Calculated properties

Zr$_2$TaCu$_3$ (P4/mmm); GGA-PBEsol; unit-cell volume (Z = 1): 96.15 Å³; volume per atom: 16.03 Å³
CsK$_2$Br$_3$ (P$\bar{3}$m1); GGA-PBEsol; volume of the conventional unit cell: 232.1 Å³; number of atoms in the cell: 6
Ti$_8$MoWRh$_6$ (I4/mmm); r²SCAN; unit cell volume: 481.2 Å³; number of formula units Z: 2; volume per atom: 15.04 Å³
AgMn$_2$GaSe$_4$ (I$\bar{4}$2m); r²SCAN (remark: not the ground state); cell volume V (16 atoms): 403.0 Å³
Gd$_2$W$_2$O$_9$ (P2$_1$/c); r²SCAN; unit cell volume (Z = 4): 644.8 Å³
V$_8$Co (I4/mmm); r²SCAN; cell volume V: 231.3 Å³; number of atoms in the cell: 18
La$_2$FeRhO$_6$ (P2$_1$/c); r²SCAN+U; unit cell volume: 246.8 Å³; number of atoms in the cell: 20
CdCl2 (P-4m2); SevenNet-l3i5+D3(BJ) (machine-learned potential); cell volume: 85.25 Å³; number of atoms in the cell: 3
MgSnN$_2$ (I4$_1$/amd); SG4; volume of the unit cell: 178.0 Å³; number of atoms in the cell: 16
LiSr$_6$Ca$_4$Cr$_6$O$_{26}$ (P$\bar{3}$); r²SCAN; cell volume V: 614.9 Å³; number of formula units Z: 1; volume per atom: 14.30 Å³
PtB (P63/mmc); MACE-MPA-0 (machine-learned potential); unit cell volume: 43.55 Å³; number of formula units Z: 2
K$_2$AlGaS$_4$ (C2); r²SCAN; unit-cell volume: 431.8 Å³; number of formula units Z: 2
HfZr$_3$O$_8$ (I$\bar{4}$2m); r²SCAN; conventional cell volume: 270.0 Å³; number of formula units Z: 2
TiOF$_2$ (P2$_1$/c); r²SCAN+rVV10; unit-cell volume: 170.6 Å³; number of atoms in the cell: 16
Ni$_5$Ir$_2$Al$_5$Si$_3$ (Pmm2); r²SCAN; unit cell volume (Z = 1): 186.8 Å³
Fe2Rh5Pd (I4/mmm); r²SCAN; unit cell volume (Z = 2): 218.1 Å³
TiF (R-3m); LDA; volume of the unit cell (hexagonal axes): 147.8 Å³; number of atoms in the cell: 12
HfWSi$_2$C$_4$ (P3m1); SG4; volume of the conventional unit cell: 96.66 Å³; number of atoms in the cell: 8
NdTh (R$\bar{3}$m); r²SCAN; cell volume (hexagonal axes, 6 atoms): 200.2 Å³
CrRh$_2$Sn (Fm$\bar{3}$m); MACE-MPA-0 (machine-learned potential); volume of the conventional unit cell: 251.4 Å³; number of formula units Z: 4; volume per atom: 15.72 Å³
Sc$_4$SbS$_2$ (C2/m); r²SCAN; unit cell volume (Z = 2): 307.2 Å³; volume per atom: 21.94 Å³
VMoWReSe$_8$ (Pmm2); vdW-DF; cell volume (12 atoms): 275.3 Å³
BaCu$_2$SnGe (I4mm); MACE-MPA-0 (machine-learned potential); conventional cell volume (Z = 2): 225.3 Å³
Hf$_5$CN$_4$ (I4/m); MACE-MPA-0 (machine-learned potential); unit cell volume (Z = 2): 235.0 Å³
BaSrBiSbO6 (R3); r²SCAN+rVV10; unit-cell volume (hexagonal axes, 30 atoms): 455.1 Å³
MnGa$_2$ (P4/mmm); r²SCAN; cell volume: 48.09 Å³; number of formula units Z: 1
Pt$_5$GeP (P4/mmm); GAM; unit cell volume: 106.9 Å³; number of atoms in the cell: 7
Sr$_3$AsP$_2$ (P$\bar{6}$2m); HSE; volume of the conventional unit cell (Z = 2): 351.1 Å³
BaSrNp$_2$O$_6$ (Cmmm); r²SCAN; unit cell volume (20 atoms): 333.0 Å³
Mg$_6$Co$_2$Ag (P$\bar{3}$m1); GGA-PBEsol; volume of the unit cell (Z = 1): 150.2 Å³; volume per atom: 16.69 Å³
Ag(NH$_3$)CN (Pbcm); r²SCAN+rVV10; unit-cell volume (28 atoms): 297.6 Å³
VO$_2$(OH) (Pnma); r²SCAN+rVV10; unit-cell volume (20 atoms): 216.8 Å³